Computed values

MACE-MPA-0 (machine-learned potential) gives Ti3VCN3 (space group Amm2, No. 38) a cell volume of 149.8 Å³ and a number of atoms in the cell of 16. PET-MAD-S 1.6 (machine-learned potential) gives RbAgSe (space group P63/mmc) a cell volume (6 atoms) of 178.6 Å³. PBE predicts that Sn3GeC4 (space group Pm, No. 6) has a cell volume of 127.2 Å³ and a number of formula units Z of 1. MACE-MPA-0+D3(BJ) (machine-learned potential) predicts that ordered Mg0.75Zn0.25O (space group Pm-3m, No. 221) has a cell volume of 76.01 Å³ and a number of atoms in the cell of 8. r2SCAN+rVV10 predicts that BaCdHfTe4 (space group Ama2) has a cell volume of 1047 Å³, a number of atoms in the cell of 28 and a volume per atom of 37.40 Å³. r²SCAN gives Li2In2SeS3 (space group C2, No. 5) a cell volume (16 atoms) of 378.5 Å³. MACE-MPA-0 (machine-learned potential) predicts that Ca3SeC3 (space group P-6m2) has a cell volume of 133.6 Å³ and a number of formula units Z of 1. PBEsol gives Ge4WZrO8 (space group P2/m, No. 10) a cell volume of 192.3 Å³, a number of atoms in the cell of 14 and a volume per atom of 13.74 Å³. PBE gives TiTaCo6 (space group P-6m2, No. 187) a cell volume of 93.78 Å³, a number of formula units Z of 1 and a volume per atom of 11.72 Å³. r²SCAN predicts that Sr2Mg3F10 (space group C2/m, No. 12) has a cell volume (Z = 4) of 729.6 Å³. PET-OMat-S (machine-learned potential) predicts that TiGeO4 (space group I-4m2, No. 119) has a cell volume (Z = 2) of 137.1 Å³. r²SCAN gives Nb3W (space group Pm-3n, No. 223) a cell volume (8 atoms) of 142.1 Å³ and a volume per atom of 17.76 Å³. r²SCAN predicts that Fe4CoPd3B4 (space group Amm2, No. 38) has a cell volume of 246.3 Å³, a number of atoms in the cell of 24 and a volume per atom of 10.26 Å³. r²SCAN predicts that AlTaO4 (aluminum tantalate) (space group P2/c, No. 13) has a cell volume (12 atoms) of 120.5 Å³. vdW-DF3-opt2 gives K2AgSbO4 (space group I-4, No. 82) a cell volume (Z = 2) of 289.9 Å³. PET-OMAD-S (machine-learned potential) predicts that Ca2HgNSb (space group P4/mmm) has a cell volume (5 atoms) of 105.3 Å³ and a volume per atom of 21.06 Å³.